DFT results

formula	symmetry	theory	result
CaRhIn	Pnma, #62	r2SCAN+rVV10	unit cell volume (Z = 4) 257.8 Å³
In₄NSb₃	Amm2, #38	r2SCAN	cell volume 469.9 Å³; number of atoms in the cell 16